- Ni2N in P4/mmm: DFT-r2SCAN volumetric mass density 7.79 g/cc, decomposition energy (negative if stable) 95 meV per atom, atomisation energy per atom 4.61 eV/atom, density of states at the Fermi level 0.66 per eV per atom
- AuAsF6 in C2/c: DFT-r2SCAN energy above hull (E_hull) 52 meV per atom, atomisation energy per atom 3.27 eV/atom, volumetric mass density 5.47 g/cc, ΔE_f with SOC -1.805 eV/atom
- C8H13BaCoNO10 in P-1: r²SCAN+U+rVV10 V_zz at the Ba nucleus 6.81 ×10²¹ V/m², EFG asymmetry parameter η at the Ba site 0.37, Ba quadrupolar coupling constant C_Q (absolute value) 38.9 MHz, highest nuclear quadrupole resonance frequency of barium 19.9 MHz, V_zz at the Co nucleus -7.60 ×10²¹ V/m², EFG asymmetry parameter η at the Co site 0.13
- B4 MgSe, -3% isotropic strain within the (10-10) plane: DFT-r2SCAN (remark: without LO-TO splitting) top zone-centre optical mode 302 cm⁻¹